When Ni2PtSi4 in R-3m is calculated with DFT (r2SCAN), the 50 K vibrational entropy is 14.7 J/(mol K), the 100 K vibrational entropy is 48.3 J/(mol K), the 200 K vibrational entropy is 120.4 J/(mol K), the 298 K vibrational entropy is 177.8 J/(mol K), the 600 K vibrational entropy is 291.2 J/(mol K) and the 1000 K vibrational entropy is 378.0 J/(mol K). We ran DFT (r2SCAN) on Pd4Sb4TiZr2 in I-42m and found that its 50 K vibrational entropy is 38 J/(mol K), its 100 K vibrational entropy is 132 J/(mol K), its 200 K vibrational entropy is 284 J/(mol K), its 298 K vibrational entropy is 386 J/(mol K), its 600 K vibrational entropy is 573 J/(mol K) and its 1000 K vibrational entropy is 712 J/(mol K). We ran DFT (r2SCAN) on SnP2O7 in P21/c and found that its 100 K vibrational entropy is 38 J/(mol K), its 200 K vibrational entropy is 100 J/(mol K), its 298 K vibrational entropy is 155 J/(mol K), its 600 K vibrational entropy is 285 J/(mol K) and its 1000 K vibrational entropy is 399 J/(mol K). When FeZr3F15 in R-3c is calculated with r2SCAN+U, the 50 K vibrational entropy is 21 J/(mol K), the 100 K vibrational entropy is 91 J/(mol K), the 200 K vibrational entropy is 262 J/(mol K), the 298 K vibrational entropy is 405 J/(mol K), the 600 K vibrational entropy is 703 J/(mol K) and the 1000 K vibrational entropy is 939 J/(mol K).